First-principles data

- 1T-PdSe₂ in P-3m1, +2% uniaxial strain along [0001], other dimensions held: OFR2 average DOS within approximately ±0.2 eV of the Fermi level 0.402 states/eV per atom, ⟨vF⟩ 5.044 10⁵ m/s, elastic strain energy 1.068 meV atom⁻¹, uniaxial stress σ (positive in tension) 1.078 GPa